DFT results

ZrRhBi (space group F-43m) was studied in r2SCAN, where its net moment equals 0.00 μB/atom. Y2NiGe2 (space group Immm) was studied in PBEsol, where its net moment equals 0.00 μB/atom.